Mg-Ru-Au compound Mg8RuAu2 [Immm, no. 71] by DFT-r2SCAN -> (Vxx − Vyy)/Vzz at the Ru site 0.95, absolute value of the nuclear quadrupole coupling constant of ruthenium 62.0 MHz, frequency of the uppermost Ru NQR line 16.5 MHz
Mg2FeO4 [Fd-3m] by r2SCAN+U -> (Vxx − Vyy)/Vzz at the O site 0.00, absolute value of the nuclear quadrupole coupling constant of oxygen 3.68 MHz, frequency of the uppermost O NQR line 1.10 MHz
Hf-Rh-Pt compound HfRhPt4 [C2/m, no. 12] by DFT-r2SCAN -> (Vxx − Vyy)/Vzz at the Hf site 0.72, electric field gradient (EFG) Vzz at rhodium nuclei 2.76 ×10²¹ V/m², (Vxx − Vyy)/Vzz at the Rh site 0.47
Nb-Pd-Au compound NbPdAu [Pnma, no. 62] by DFT-r2SCAN -> (Vxx − Vyy)/Vzz at the Nb site 0.92, absolute value of the nuclear quadrupole coupling constant of niobium 7.78 MHz, frequency of the uppermost Nb NQR line 1.20 MHz, electric field gradient (EFG) Vzz at palladium nuclei -3.02 ×10²¹ V/m², (Vxx − Vyy)/Vzz at the Pd site 0.23
Y-Cu-Ag-Zn compound Y4CuAg2Zn [R-3m, no. 166] by DFT-r2SCAN -> (Vxx − Vyy)/Vzz at the Zn site 0.00, absolute value of the nuclear quadrupole coupling constant of zinc 1.56 MHz, frequency of the uppermost Zn NQR line 0.468 MHz
lithium barium copper fluoride (Li4BaCu3F12) [Im-3, no. 204] by r2SCAN+U -> (Vxx − Vyy)/Vzz at the Cu site 0.06, absolute value of the nuclear quadrupole coupling constant of copper 87.0 MHz, frequency of the uppermost Cu NQR line 43.5 MHz, electric field gradient (EFG) Vzz at fluorine nuclei 7.45 ×10²¹ V/m², (Vxx − Vyy)/Vzz at the F site 0.27